Simulation summary

junction between ZnSe and ZnTe₀.₁₈₇₅Se₀.₈₁₂₅ on GaAs(001); HSE06+SOC; electron barrier from the first layer into the second: 0.071 eV; hole barrier from the first layer into the second: -0.383 eV; computed first layer's gap: 2.318 eV; computed second layer's gap: 2.006 eV